Simulation summary

## CaBiAsO6 (space group P312)
r²SCAN results
volume of the conventional unit cell (9 atoms): 118.5 Å³
volume per atom: 13.17 Å³

## Rb2SBr4 (space group I4/mmm)
r²SCAN results
unit cell volume (14 atoms): 528.8 Å³
volume per atom: 37.77 Å³

## rhombohedral ZnGeO<sub>3</sub> (space group R-3c, no. 167)
r²SCAN results
volume of the conventional unit cell (hexagonal axes, Z = 6): 284.7 Å³
volume per atom: 9.489 Å³

## pyrite-type PtAs<sub>2</sub>
PBE0 results
unit cell volume: 213.7 Å³
number of atoms in the cell: 12